DFT results

BaSr2Cu3O6 (P6/mmm) | r²SCAN+U, by a search for non-collinear orders | net moment μ_net with unconstrained spin directions 0.00 μB per formula unit